Crystal  Symmetry  Theory  Remark  Result
orthorhombic Tm2Hg  Pnma  r²SCAN  4f moments left out  net magnetic moment 0.00 μB/formula unit
orthorhombic Y12Cu5Bi  Immm  r²SCAN  -  magnetic moment 0.92 μB per formula unit